Q: What does r2SCAN with HSE06 band edges give for vanadium on the Al site in AgAl<sub>3</sub>As<sub>2</sub>Se<sub>2</sub> [P-4m2, tetragonal] (Wyck. 2f, x/a = 0.5, y/b = 0.5, z/c = 0.26) (remark: further charges may be stable)?
A: The charge-state transition level (+/0) referenced to the VBM is 0.26 eV, the charge-state transition level (+/0) under the CBM is 1.81 eV, the charge-state transition level (0/−) referenced to the VBM is 1.40 eV and the charge-state transition level (0/−) under the CBM is 0.67 eV.

Q: What does r2SCAN with HSE06 band edges give for N on the O site in Ge<sub>2</sub>ON<sub>2</sub> [Cmc2<sub>1</sub>, orthorhombic]?
A: The charge-state transition level (0/−) referenced to the VBM is 2.17 eV and the charge-state transition level (0/−) under the CBM is 2.27 eV.

Task: estimate the r2SCAN with HSE06 band edges result for C on the Sb site in IrSb<sub>2</sub> [P2<sub>1</sub>/c, monoclinic] (Wyckoff position 4e at (0.16, 0.64, 0.32)).
Answer: charge-state transition level (+/0) referenced to the VBM 0.44 eV and charge-state transition level (+/0) under the CBM 0.32 eV

Q: What does DFT-HSE06 give for P on the Si site in Ag<sub>2</sub>BeSiSe<sub>4</sub> [I-4, tetragonal]?
A: The charge-state transition level (+/0) referenced to the VBM is 1.61 eV, the charge-state transition level (+/0) under the CBM is 0.83 eV, the charge-state transition level (0/−) referenced to the VBM is 1.85 eV and the charge-state transition level (0/−) under the CBM is 0.59 eV.

Task: estimate the DFT-HSE06 result for Mg vacancy in MgSb2O4 [P42/mbc].
Answer: charge-state transition level (−/2−) referenced to the VBM 0.99 eV and charge-state transition level (−/2−) under the CBM 2.43 eV

Task: estimate the DFT-HSE06 result for Li at an interstitial site in Au<sub>2</sub>O(SeO<sub>3</sub>)<sub>2</sub> [Pba2, orthorhombic] (remark: further charges may be stable).
Answer: charge-state transition level (+/0) referenced to the VBM 2.40 eV and charge-state transition level (+/0) under the CBM 0.59 eV

Task: estimate the DFT-HSE06 result for Al on the Ge site in Ge(SO<sub>3</sub>)<sub>2</sub> [P2<sub>1</sub>/c, monoclinic].
Answer: charge-state transition level (0/−) referenced to the VBM 1.36 eV and charge-state transition level (0/−) under the CBM 3.71 eV

Task: estimate the DFT-HSE06 result for H at an interstitial site in palladium tetrafluoride (PdF<sub>4</sub>) [Fdd2, orthorhombic].
Answer: charge-state transition level (+/0) referenced to the VBM 1.25 eV and charge-state transition level (+/0) under the CBM 1.73 eV

Task: estimate the r2SCAN+rVV10 with HSE06 band edges result for Mg on Pr's site in NaPrTe2 [Fd-3m] (remark: further charges may be stable; 4f levels left out).
Answer: charge-state transition level (0/−) referenced to the VBM 0.22 eV and charge-state transition level (0/−) under the CBM 1.41 eV

Q: What does r2SCAN with HSE06 band edges give for Se on the B site in chalcopyrite CuBSe<sub>2</sub> [I-42d, tetragonal]?
A: The charge-state transition level (2−/3−) referenced to the VBM is 2.12 eV and the charge-state transition level (2−/3−) under the CBM is 0.28 eV.

Q: What does r2SCAN with HSE06 band edges give for Au on C's site in C [Fd-3m]?
A: The charge-state transition level (−/2−) referenced to the VBM is 4.72 eV and the charge-state transition level (−/2−) under the CBM is 0.58 eV.

Task: estimate the DFT-HSE06 result for a Hg vacancy in BaHgSe<sub>2</sub> [Pmc2<sub>1</sub>, orthorhombic] (on the 2b lattice site at 0.5, 0.14, 0.51).
Answer: charge-state transition level (2+/0) referenced to the VBM 0.64 eV, charge-state transition level (2+/0) under the CBM 0.93 eV, charge-state transition level (0/2−) referenced to the VBM 0.72 eV and charge-state transition level (0/2−) under the CBM 0.84 eV